Simulation summary

crystal & symmetry & theory & anisotropic Eliashberg T$_c$ [K] \\
\hline
Ti$_2$CN & R-3m, rhombohedral & anisotropic Eliashberg theory in PBEsol & 1.8 \\